Computed values

With HSE, we obtain for MnGeS3 (Cmcm) a highest spin moment of any atom of 4.038 μ_B. With r²SCAN+rVV10, we obtain for the Va$_{\mathrm{In}}^{0}$ defect in monoclinic In(TeO$_3$)Cl (P2$_1$/c, monoclinic) (In-rich conditions) an E$_f$ (unrelaxed) of 10.06 eV and a variation of the total magnetic moment of 1 μ_B. With HSE, we obtain for the Cl$_{\mathrm{i}}$ defect in monoclinic RbZn(HSeO$_3$)$_2$Cl (P2/c, monoclinic) a (+1/0) donor level above the valence band of 1.92 eV, a (+1/0) donor level below the conduction band of 3.98 eV, a (0/−1) acceptor level above the valence band of 1.94 eV and a (0/−1) acceptor level below the conduction band of 3.96 eV. With r²SCAN, we obtain for tetragonal RbBC$_4$N$_4$ (I4$_1$/a, tetragonal) a band gap E$_g$ neglecting spin-orbit coupling (r2SCAN) of 6.71 eV. With r²SCAN+rVV10, we obtain for monoclinic ZnGeF$_4$ (C2/c, monoclinic) a formation energy from the elements of -2.31 eV per atom. With r²SCAN, we obtain for La4Ru2Sn (Cc) a density of states at the Fermi level with spin-orbit coupling of 0.33 per eV per atom. With r²SCAN, we obtain for TmNi₃Ga₂ (P6/mmm, hexagonal) a number of 5d electrons per thulium atom in filled states of 2.1, an occupied Tm 5d band center relative to the Fermi level of -3.15 eV, a number of 3d electrons per nickel atom in filled states of 8.9, an occupied Ni 3d band center relative to the Fermi level of -2.23 eV, a number of 4s electrons per gallium atom in filled states of 1.1 and an occupied Ga 4s band center relative to the Fermi level of -7.45 eV. With r²SCAN with HSE06 band edges, we obtain for the Cd$_{\mathrm{Pd}}$ defect in rhombohedral CdPdF$_6$ (R-3, rhombohedral) (Δμ at the growth limit of lowest defect ΔH$_f$) a formation energy in the -2 charge state with the Fermi level at the valence band maximum of 8.49 eV.